{"compound": "intermetallic CaFeGa", "space_group": "P-3m1, no. 164", "method": "PBE", "cell volume V (Z = 4) [Å³]": 249.8}
{"compound": "intermetallic NbCo4Cu", "space_group": "F-43m, no. 216", "method": "r²SCAN", "cell volume (Z = 4) [Å³]": 291.0}